DFT results

| formula | space group | theory | unit cell volume [Å³] | number of atoms in the cell |
|---|---|---|---|---|
| hexagonal La3Cr2C6 | P63/m | r²SCAN | 325.4 | 22 |